Computed values

| Compound | Symmetry | Method | Elastic constant (C44) [GPa] | Elastic constant (C55) [GPa] | Elastic constant (C66) [GPa] |
|---|---|---|---|---|---|
| LaYCo2Si4 | Amm2 | DFT (r2SCAN) | 74.4 | 81.0 | 49.7 |